Crystal & Symmetry & Functional & Result \\
\hline
Co$_{2}$MnSi(111) on Mo$_{3}$Si(111) & - & r2SCAN+rVV10 & shortest nearest-neighbour distance across the interface 2.34 angstrom \\
AgVAsO$_{6}$ & C2/c, no. 15 & r²SCAN & shear modulus 49.7 GPa; elastic modulus (E) 130 GPa; lateral contraction ratio ν 0.30; crystal density 5.44 g/cm^3; K 92.1 GPa; universal anisotropy factor A$_{U}$ 1.4 \\
CaCd$_{3}$Se$_{4}$ & I$\bar{4}$2m, no. 121 & r2SCAN+rVV10 & max. principal κ$_{L}$ (300 K, BTE, r2SCAN) 1.97 W/m·K \\
BiCm$_{3}$O$_{3}$ & C2/m, no. 12 & HSE & calculated energy gap 0.5 eV \\
RbMgIn$_{2}$Cl$_{5}$ & Immm, no. 71 & r2SCAN+rVV10 & convex hull distance ΔE$_{hull}$ 62 meV per atom; atomization energy per atom 3.28 eV per atom; crystal density 3.27 g/cm^3 \\
Ca$_{3}$LaRh$_{2}$ & C2/m, no. 12 & r²SCAN & ε$_{2}$^inter(3 eV) 11; ε$_{2}$^inter(5 eV) 4.3 \\
Pt$_{4}$CuGa & C2/m, no. 12 & r²SCAN & g(E$_{F}$) 0.44 per eV per atom \\
CCrNa$_{3}$O$_{7}$Si & P2$_{1}$/m & r2SCAN+U & atomic volume 11 Å³/atom \\